We ran r²SCAN on K2B12H12 in Fm-3 (absolute temperature 300 K) and found that its C_V is 1.40 MJ/(m³ K) and its C_v-weighted anharmonic phonon linewidth as % of frequency is 2.5. When BaAu2(SO4)4 in C2/m (at 600 K) is calculated with r²SCAN, the C_V is 2.15 MJ/(m³ K). When Ga2P3O9F3 in P63/m (at 300 K) is calculated with r²SCAN, the C_V is 2.16 MJ/(m³ K).